formula	space group	system	theory	remark	result
orthorhombic Ag₃PSe₄	Pmn2₁, orthorhombic	substitutional Sr impurity at the Ag site (Sr_{Ag}), site 2a at 0 0.16 0	r2SCAN with HSE06 band edges	-	transition level ε(1+/1-) measured from the VBM 1.15 eV; transition level ε(1+/1-) measured down from the CBM 0.26 eV
quartz (SiO₂)	P3₂21, trigonal	complex of the H interstitial and a substitutional P impurity at the Si site (Hᵢ–P_{Si})	HSE	the host may rearrange around P_Si–H_i(-2)	transition level ε(0/2-) measured from the VBM 7.09 eV
Janus SnSeS	-	tin-site terbium	HSE	further charges may be stable; 4f levels left out	transition level ε(1+/0) measured from the VBM 0.12 eV; transition level ε(1+/0) measured down from the CBM 1.50 eV; transition level ε(0/1-) measured from the VBM 0.49 eV; transition level ε(0/1-) measured down from the CBM 1.13 eV
double perovskite Ba₂TmNbO₆	-	substitutional Ti impurity at the Nb site (Ti_{Nb})	HSE	4f levels left out	transition level ε(1+/1-) measured from the VBM 0.94 eV; transition level ε(1+/1-) measured down from the CBM 3.56 eV
tetragonal CuBS₂	I4̄2d, tetragonal	S vacancy (V_{S})	DD-RSH-CAM	further charges may be stable	transition level ε(2+/0) measured from the VBM 1.18 eV; transition level ε(2+/0) measured down from the CBM 1.94 eV; transition level ε(0/1-) measured from the VBM 1.72 eV; transition level ε(0/1-) measured down from the CBM 1.40 eV; transition level ε(1-/2-) measured from the VBM 2.63 eV; transition level ε(1-/2-) measured down from the CBM 0.49 eV
4H-SiC	P63mc	Be on Si's site next to F on C's site	r²SCAN	-	transition level ε(1+/1-) measured from the VBM 1.57 eV
Sr2GeO4	P21/c	V on Ge's site	r2SCAN with HSE06 band edges	-	transition level ε(1+/0) measured from the VBM 3.95 eV; transition level ε(1+/0) measured down from the CBM 1.57 eV; transition level ε(0/1-) measured from the VBM 4.83 eV; transition level ε(0/1-) measured down from the CBM 0.69 eV
monoclinic Sr₃CaHf₄O₁₂	Pm, monoclinic	Ca vacancy (V_{Ca})	DD-RSH-CAM	-	transition level ε(2+/1+) measured from the VBM 1.08 eV; transition level ε(2+/1+) measured down from the CBM 6.22 eV; transition level ε(1-/2-) measured from the VBM 2.11 eV; transition level ε(1-/2-) measured down from the CBM 5.19 eV
beta-Si₃N₄	-	complex of a substitutional P impurity at the Si site and a substitutional Hf impurity at the Si site (P_{Si}–Hf_{Si})	HSE	-	transition level ε(1+/1-) measured from the VBM 3.69 eV; transition level ε(1+/1-) measured down from the CBM 2.09 eV; transition level ε(1-/3-) measured from the VBM 4.67 eV; transition level ε(1-/3-) measured down from the CBM 1.10 eV
m-HfO₂	-	complex of an O vacancy and a Hf vacancy (V_{O}–V_{Hf})	HSE	-	transition level ε(2-/3-) measured from the VBM 5.14 eV; transition level ε(2-/3-) measured down from the CBM 0.54 eV
tetragonal Ag₂InAlTe₄	I4̄, tetragonal	Ag vacancy (V_{Ag}), site 2c at 0 0.5 0.25	HSE	-	transition level ε(0/1-) measured from the VBM 0.05 eV; transition level ε(0/1-) measured down from the CBM 1.48 eV
Rb2YScTe4	P2/m	Y on Rb's site, site 1e at 0.5 0.5 0	HSE	-	transition level ε(2+/1+) measured from the VBM 1.23 eV; transition level ε(2+/1+) measured down from the CBM 0.54 eV
Si	-	complex of a substitutional Zn dopant and a substitutional Te dopant (Zn_{Si}–Te_{Si})	r²SCAN	-	transition level ε(1+/0) measured from the VBM -0.07 eV
trigonal SrAs₂O₆	P3̄1m, trigonal	substitutional Mo impurity at the As site (Mo_{As})	DD-RSH-CAM	-	transition level ε(1+/0) measured from the VBM 3.60 eV; transition level ε(1+/0) measured down from the CBM 4.01 eV
tetragonal Zr₃GeO₈	I4̄2m, tetragonal	substitutional F impurity at the O site (F_{O}), site 8i at 0.21 0.21 0.41	r2SCAN with HSE06 band edges	further charges may be stable	transition level ε(1+/1-) measured from the VBM 4.50 eV; transition level ε(1+/1-) measured down from the CBM 1.22 eV
2H-SnS₂	P3̄m1, trigonal	S interstitial (Sᵢ)	r2SCAN+rVV10 with HSE06 band edges	further charges may be stable	transition level ε(4+/2+) measured from the VBM 0.82 eV; transition level ε(4+/2+) measured down from the CBM 1.50 eV; transition level ε(2+/0) measured from the VBM 1.12 eV; transition level ε(2+/0) measured down from the CBM 1.20 eV